Computed values

HfWO5 (Cc) | DFT-LDA | cell volume V: 330.6 Å³ | number of formula units Z: 4
YLuSbTe (C2/m) | GAM | cell volume V (Z = 4): 479.8 Å³